Calculations on WTeO6 [P21/c] with r²SCAN yield a unit cell volume of 197.1 Å³, a number of formula units Z of 2 and a volume per atom of 12.32 Å³. With GGA-PBEsol, we obtain for natrite (sodium carbonate) a conventional cell volume (Z = 4) of 274.5 Å³. With GGA-PBEsol, we obtain for PdPtGe2 (palladium platinum germanide) [No. 31] a volume of the conventional unit cell of 128.1 Å³ and a number of formula units Z of 2. Calculations on BaTaNbO6 (barium tantalum niobium oxide) [No. 2] with r²SCAN yield a conventional cell volume of 249.8 Å³ and a number of atoms in the cell of 18. Calculations on skutterudite EuOs4Sb12 with r2SCAN+D3 yield a cell volume V (34 atoms) of 810.6 Å³. With r2SCAN+D3(BJ), we obtain for intermetallic PdIn2 [No. 225] a unit cell volume (12 atoms) of 257.3 Å³. With PET-OMat-S (machine-learned potential), we obtain for PdAu2In6 [C2/c] a conventional cell volume (Z = 4) of 864.1 Å³. With MACE-MPA-0 (machine-learned potential), we obtain for LiNbO3 (lithium niobate) [No. 63] a unit cell volume (20 atoms) of 291.8 Å³.